| Formula | Symmetry | Method | Remark | Total spin moment per formula unit [μB] |
|---|---|---|---|---|
| Hg2BaNa3 | P6/mmm | r2SCAN meta-GGA | - | 0.00 |
| Co2RhSb3 | Pmn21 | r²SCAN+rVV10 | the magnetic order is undecided | 2.90 |
| B2SO6 | Ibam | r²SCAN+rVV10 | - | 0.00 |
| CsHf6O2C3N6F15 | P3m1 | r2SCAN meta-GGA | - | 0.00 |
| TaVNi2O6 | R3 | r²SCAN+rVV10 | another spin order may be lower | 2.0 |
| AuSb2Xe2F12 | P-1 | r²SCAN+rVV10 | - | 0.00 |
| half-Heusler BiPtGd | - | r²SCAN+rVV10 | - | 0.00 |
| BPO4 | Pc | HSE06 hybrid DFT | - | 0.00 |
| Ru2GdSi2 | I4/mmm | r2SCAN meta-GGA | - | 7.21 |
| Gd7Rh3 | P63mc | r2SCAN meta-GGA | - | 53.64 |
| B20 MnSi | P213 | DFT (PBEsol) | - | 0.92 |
| Zn3MnN | P4/mmm | DFT-LDA | another spin order may be lower | 2.71 |
| Cu2Na2F7 | Imma | r²SCAN+U | - | 0.00 |
| SnInSeCl | Pmn21 | vdW-DF3-opt2 | - | 0.00 |
| Ni2CoFe | Fm-3m | DFT (PBE) | another spin order may be lower | 5.89 |
| NaGdZn6V16O48 | P1 | r²SCANh | the magnetic order is undecided | 7.00 |
| tetragonal Cu2S | - | r²SCAN+rVV10 | - | 0.00 |
| CrBa15P48 | P1 | r²SCAN+rVV10 | the magnetic order is undecided | 4.00 |
| CuRu | Pmma | r2SCAN meta-GGA | - | 0.00 |
| ZnPdIrRuNiY | Pm | r2SCAN meta-GGA | the magnetic order is undecided | 0.00 |
| Th2Hf2P2O5 | I4/mmm | r2SCAN meta-GGA | - | 0.00 |
| Ni5Ag2 | I4/mmm | r2SCAN meta-GGA | another spin order may be lower | 3.53 |
| RuZrSn2O6 | R3m | DFT (PBEsol) | another spin order may be lower | 2.00 |
| InSi3N5 | Pna21 | r2SCAN meta-GGA | - | 0.00 |
| CoPt | P2/m | r2SCAN meta-GGA | another spin order may be lower | 2.30 |
| Fe5CrP6O24 | R3 | r²SCAN+U | - | 2.00 |
| Ir3Pt2CoFe2 | Pmm2 | DFT (PBE) | another spin order may be lower | 7.82 |
| hexagonal MnAs | - | r2SCAN meta-GGA | - | 3.7 |
| Ag2Tl2GeTe4 | Fmm2 | r²SCAN+rVV10 | - | 0.00 |
| ζ-Fe2N-type W2C | - | DFT (PBEsol) | - | 0.00 |
| Fe4SrBaO8 | P-31m | BEEF-vdW | not the ground state | 19.99 |
| CrMo2TiC4 | Pmm2 | r2SCAN meta-GGA | another spin order may be lower | 1.04 |